HSE06 run on Sc2SiSe [R-3m, No. 166] finished: volume = 20.6 Å³/atom
r2SCAN with spin–orbit coupling run on Cs2Te2 [Pbam, No. 55], holes (remark: The undoped crystal's own electrons and holes change the coefficient by 10 μV/K or more up to 10¹⁸ per cm³ at 900 K, and the second set's often at heavier doping and lower temperature too. Those values hang on the gap, and on giving electrons and holes the same relaxation time. r2SCAN usually makes a gap too narrow. HSE06 gives these bands a gap of 1.74 eV) finished: Seebeck coefficient at 900 K (doping 1e+18 per cm³) = 700 μV/K, Seebeck coefficient at 900 K (doping 1e+19 per cm³) = 533 μV/K, Seebeck coefficient at 900 K (doping 1e+20 per cm³) = 339 μV/K, Seebeck coefficient at 900 K (doping 1e+21 per cm³) = 168 μV/K
rev-vdW-DF2 run on Ga2Co [P4/mmm, No. 123] finished: elastic Debye temperature = 402.3 K
r2SCAN+rVV10 run on amorphous GeTeSe (atomic ratio Ge:Te:Se = 20:53:27) (remark: a learned potential made the glass) finished: density = 5.086 g/cm³, Young's modulus = 18.648 GPa, mean coordination = 2.467, mean bond length = 2.588 Å, formation energy = -0.024 eV/atom
r2SCAN+D3(BJ) run on CuZn5SiO8 [Immm, No. 71] finished: largest spin moment on one atom = 0.629 μB
r2SCAN run on GaNi9Zr2 [P4/mmm, No. 123] finished: field gradient Vzz (Zr) = 0.61 ×10²¹ V/m², field gradient's asymmetry (Zr) = 0.00, quadrupole coupling size (Zr) = 2.62 MHz, highest NQR line (Zr) = 0.785 MHz, field gradient Vzz (Ga) = -0.50 ×10²¹ V/m², field gradient's asymmetry (Ga) = 0.00
HSE06 run on Bi2AuBa2Li [P-6m2, No. 187] finished: calculated band gap with spin-orbit coupling = 0.11 eV
r2SCAN run on Pt2ZrSc [Amm2, No. 38] finished: plasma frequency = 4.09 eV, rms Fermi velocity = 4.57 ×10⁵ m/s, resistivity times mean free path = 14.3 ×10⁻¹⁶ Ω m², lowest plasma frequency = 3.59 eV, highest plasma frequency = 4.46 eV, resistivity times mean free path along best axis = 12.8 ×10⁻¹⁶ Ω m²
optB86b-vdW run on InIr3 [Pm-3m, No. 221], on the lattice of Pt3In finished: density of states within about 0.2 eV of the Fermi level = 1.134 states/eV per atom
r2SCAN+rVV10 run on SnGa2CdAs4 [I-42m, No. 121], at 600 K finished: cubic forces at classical thermal displacements percent of harmonic = 25, four phonon percent of heat carrying phonons scattering = 23, tunnelling percent of conductivity = 3
r2SCAN run on Ir2Ti(3 1 0) [C2/m, No. 12] finished: work function = 4.92 eV
SevenNet-0 (machine-learned potential) run on Y5Zr3N8 [R-3m], neutral Y vacancy (site 2 of 3), 32-atom cell, from the pure elements finished: formation energy = 4.00 eV
RPBE run on ZnNi8Si2(5 1 -1) [C2/m, No. 12] finished: adsorption energy of whole N2 in RPBE = -0.23 eV
r2SCAN run on La2Pt4AgGa3 [P-4m2] finished: nearest neighbours (Pt–Ga) = 2.50 Å, nearest neighbours (Pt–Ag) = 2.73 Å, nearest neighbours (La–Pt) = 3.13 Å
r2SCAN+U and HSE06 run on AgFeSe2O6 [Pna2_1, No. 33] (remark: signs depend on the cell's orientation) finished: piezoelectric stress coefficient (e15) = -0.04 C/m², piezoelectric stress coefficient (e24) = -0.13 C/m², piezoelectric stress coefficient (e31) = 0.06 C/m², piezoelectric stress coefficient (e32) = 0.01 C/m², piezoelectric stress coefficient (e33) = 0.03 C/m²
r2SCAN run on AuGdTe2 [P-42_1m, No. 113] finished: density = 8.59 g/cm³, energy above competing phases = 59 meV/atom, cohesive energy = 4.00 eV/atom
r2SCAN+rVV10 run on film of rutile-type RuO2 (110) on tetragonal PdS (101) (remark: this method failed a lab check: work of separation) finished: work of separation = 1.31 J/m²
HSE06 run on Cd3SrO4 [Pm-3m, No. 221], on the lattice of Cd3HgO4 finished: lowest optical phonon at the zone centre (negative if imaginary) = 102.3 cm⁻¹
r2SCAN run on Ag3Sb on top of SiGe (110) finished: interface energy = 0.68 J/m²
r2SCAN run on MnCr2SbO8 [Cmmm] finished: Curie temperature = 218 K, mean field temperature = 356 K, Curie Weiss temperature = 21 K, magnon bandwidth = 147 meV
r2SCAN run on Ti2Nb3Si4 [P21/c] finished: reflectance (450 nm) = 47 %, reflectance (550 nm) = 50 %, reflectance (633 nm) = 52 %, reflectance (650 nm) = 52 %
r2SCAN run on Sr4LiSi4N8F [P4nc, No. 104] finished: spontaneous polarisation = 2.9 μC/cm², switching barrier upper bound = 2.4 meV/atom, polar well depth upper bound = 2.4 meV/atom, ideal switching field upper bound = 15.4 MV/cm, non-polar reference's energy above the crystal = 2.4 meV/atom
r2SCAN+rVV10 run on Sr4Se3S [P2/c, No. 13] finished: electrons per atom (filled shells, Se 4p) = 5.5, band centre from the valence band top (filled shells, Se 4p) = -1.14 eV, electrons per atom (filled shells, S 3p) = 5.5, band centre from the valence band top (filled shells, S 3p) = -1.36 eV
r2SCAN run on La2GaSn2Ge [P-6m2] finished: resistivity times mean free path, ρλ (along c) = 22.67 10⁻¹⁶ Ω m²
r2SCAN run on ZnIr2Co [R3m, No. 160] finished: field gradient Vzz (Co) = -3.50 ×10²¹ V/m², field gradient's asymmetry (Co) = 0.00, quadrupole coupling size (Co) = 35.5 MHz, highest NQR line (Co) = 7.61 MHz, field gradient Vzz (Zn) = -5.86 ×10²¹ V/m², field gradient's asymmetry (Zn) = 0.00
r2SCAN run on NiPt6Sb [Fmmm] finished: mean Bader basin volume (Ni) = 10.5 Å³, mean Bader basin volume (Pt) = 16.3 Å³, mean Bader basin volume (Sb) = 14.6 Å³
HSE06+D3 run on Pt2HfS3Se3 [Cm, No. 8], two-dimensional (2D) nanosheet, 1 layer (remark: doubtful) finished: surface electron affinity = 4.59 eV
r2SCAN+rVV10 shifted to the HSE06 gap run on C10H18O4 [P2_1/c, No. 14] finished: onset of direct absorption at 1 per μm = 7.33 eV, calculated onset above band gap = 0.37 eV, onset of direct absorption at 10 per μm = 8.20 eV, direct absorption at 589 nm = 0.00 per μm, efficiency of an ideal solar cell 0.5 μm thick by direct absorption = 0.0 %
HISS+SOC run on Rb2AuH5 [I4mm], +3.6% biaxial strain in the (001) plane, other dimensions held (remark: without LO-TO splitting) finished: highest zone-center phonon = 2144 cm-1
r2SCAN run on Ti3TaIn2 [P-3m1] finished: mean Bader basin volume (Ti) = 12.5 Å³, mean Bader basin volume (Ta) = 24.1 Å³, mean Bader basin volume (In) = 24.1 Å³
r2SCAN run on In5Ti2Zr [I4/mmm, No. 139] finished: shear modulus = 56.3 GPa, Young's modulus = 140 GPa, Poisson ratio = 0.25, density = 7.67 g/cm³, hydrostatic bulk modulus = 91.6 GPa
r2SCAN run on Mn4GeSiC2 [P-6m2] finished: volume = 10.9 Å³/atom